First-principles data

* PbGe3Sn8S8Te2Se2 [Cm]: DFT (r2SCAN) density 5.183 g/cm³, mean distance to the nearest neighbour 2.640 Å, lattice constant a 6.072 Å, lattice constant b 17.99 Å, lattice constant c 11.99 Å, β of the conventional cell 90.66 °
* a-Te₇₀Sb₁₈Si₇Se₅: r2SCAN+rVV10 (remark: a learned potential made the glass) density 5.50 g/cm³
* chalcopyrite zinc silicon arsenide: r2SCAN+D4 density 4.76 g/cm³, energy above competing phases -112 meV/atom [experimental value: density = 4.69 g/cm³ (chalcopyrite, pycnometric)]
* a-Si₀.₆₃Y₀.₁₉Mg₀.₁₈O₀.₉₄N₀.₅₃: a learned potential density 3.307 g/cm³, number density 79.972 atoms/nm³, mean coordination of the cations 4.622
* a-Al₀.₈₇La₀.₁₃O₁.₅: r2SCAN+rVV10 (remark: a learned potential made the glass) density 3.699 g/cm³, Young's modulus 128.670 GPa, mean coordination of the cations 4.829, mean bond length 1.937 Å, formation energy -3.302 eV/atom
* tetragonal AlGe₄ [I4₁/a, tetragonal]: DFT (r2SCAN) density 4.51 g/cm³, energy above competing phases 92 meV/atom, cohesive energy 3.73 eV/atom, states at Fermi level 0.38 per eV per atom
* orthorhombic Na₃C₆S [Immm, orthorhombic]: DFT-PBEsol density 2.27 g/cm³, states at Fermi level 0.19 per eV per atom
* rhombohedral Ca₃CdZnAs₂Se₂ [R3m, rhombohedral]: DFT (r2SCAN) density 4.61 g/cm³, energy above competing phases 23 meV/atom, cohesive energy 3.62 eV/atom
* orthorhombic CdAlBiTe [Pca2₁, orthorhombic]: DFT (r2SCAN) density 5.89 g/cm³, energy above competing phases 6 meV/atom, cohesive energy 2.59 eV/atom
* a-Se₇₇Sb₂₃: r2SCAN+rVV10 (remark: a learned potential made the glass) density 4.88 g/cm³
* hexagonal Sc₃Ge₂ [P6₃/mmc, hexagonal]: DFT (r2SCAN) density 4.13 g/cm³, energy above competing phases 261 meV/atom, cohesive energy 4.63 eV/atom, states at Fermi level 0.49 per eV per atom
* orthorhombic TaNiB [Pnma, orthorhombic]: DFT (r2SCAN) density 12.79 g/cm³, energy above competing phases -29 meV/atom, cohesive energy 6.94 eV/atom, states at Fermi level 0.08 per eV per atom
* trigonal Hf₂N₂Se [P3̄m1, trigonal]: DFT (r2SCAN) density 10.29 g/cm³, mean distance to the nearest neighbour 2.283 Å, lattice constant a 3.611 Å, lattice constant c 6.631 Å, mean distance from the Hf site to its 4 nearest neighbours 2.136 Å
* tetragonal CaFe₂P₂ [I4/mmm, tetragonal], spin polarization neglected: r2SCAN+rVV10 density 5.01 g/cm³, states at Fermi level 0.343 per eV per atom
* CaHfO3 [Cmcm]: DFT (r2SCAN) density 6.88 g/cm³
* monoclinic Y₃NiHfN₅ [C2/m, monoclinic]: DFT (r2SCAN) density 7.50 g/cm³, energy above competing phases 18 meV/atom, cohesive energy 6.33 eV/atom, states at Fermi level 0.10 per eV per atom